First-principles data

Crystal, Space group, Case, Theory, Result, measured
PO₂F (phosphenic fluoride), P2₁2₁2₁, -, r2SCAN+rVV10, bulk modulus 25 GPa, -
"GaAs(110)/Ca₂SnO₄(010) interface, fit 2", -, -, r2SCAN+rVV10, separation work 1.56 J/m2; shortest film–substrate distance 1.90 Å; interface dipole -0.0986 eV, -
Pb₃GeO₈, P2, "under biaxial strain of -4.5% in the (001) plane, other dimensions fixed", DFT-PBEsol, energy difference ΔE with respect to the unstrained lattice 58.67 meV atom⁻¹; ⟨σ∥⟩ (tension positive) -17.94 GPa, -
CsLiThBr₆ (cesium lithium thorium bromide), P-31c, -, r2SCAN+rVV10, calculated smallest valence-to-conduction band separation at the same k-point 4.54 eV; calculated band gap including spin-orbit coupling 4.38 eV, -
Lu2Ge2O7, C2/m, -, DFT-PBEsol, calculated band-gap energy 3.7 eV, -
Ba₂Ni₂O₅ (barium nickel oxide), R32, -, r2SCAN+U, modulus of elasticity in shear 21 GPa; Young's modulus E 58 GPa, -
intermetallic Y₄CuAl, C2/c, -, DFT-r2SCAN, Vzz at the Cu nucleus 5.65 ×10²¹ V/m²; asymmetry parameter of the electric field gradient at Cu 0.93; Cu quadrupolar coupling constant CQ (absolute value) 30.1 MHz; maximum copper nuclear quadrupole resonance (NQR) frequency 17.1 MHz; Vzz at the Al nucleus 2.65 ×10²¹ V/m²; asymmetry parameter of the electric field gradient at Al 0.24, -
intermetallic La₆MgAg₅, Immm, -, DFT-r2SCAN, density of states at the Fermi energy 0.80 per eV per atom, -
CdMn(CO₃)₂, R-3, -, r2SCAN+U shifted to the HSE06 gap, refractive index at 589 nm (E ⊥ c) 1.84; index of refraction along c at a wavelength of 589 nm 1.63, -
intermetallic Mg₂In₈Sn, P4/mmm, -, DFT-r2SCAN, calculated band gap including spin-orbit coupling 0.00 eV, -
wurtzite ZnS, P63mc, "+2.4% uniaxial strain along [11-20], other dimensions held", DFT-HSE06, calculated lowest direct bandgap 3.166 eV, "unstrained ZnS (2H, P63mc): band gap 3.91 eV (2 K, gap at Gamma)"
intermetallic Ba₂Au₃Sn₅, C2/c, 119Sn Mössbauer spectroscopy, DFT-r2SCAN, average Mössbauer isomer shift (IS) referenced to CaSnO₃ or SnO₂ 2.19 mm/s, -